monoclinic Hf4Zr3N8 (space group C2/m), (20-1)-oriented surface; r²SCAN; H adsorption energy (r2SCAN): -0.261 eV
hexagonal LaNi4Cu (space group P-6m2), (10-10)-oriented surface; r²SCAN; H adsorption energy (r2SCAN): -1.00 eV; r2SCAN E_ad(CH3): -0.21 eV; difference in adsorption energy (H minus CH3) at the r2SCAN level: -0.79 eV
orthorhombic Pd2Ga (space group Pnma), (013)-oriented surface, slab: large; r²SCAN; H adsorption energy (r2SCAN): -0.42 eV; S adsorption energy (r2SCAN): -1.18 eV; difference in adsorption energies (H minus S) at the r²SCAN level: 0.76 eV
tetragonal Ni3Ru3Al4Te2 (space group P-4m2), (001)-oriented surface, slab: large; r²SCAN; H adsorption energy (r2SCAN): -0.12 eV; r2SCAN E_ad(OOH): 4.60 eV; difference in adsorption energy (H minus OOH) at the r2SCAN level: -4.72 eV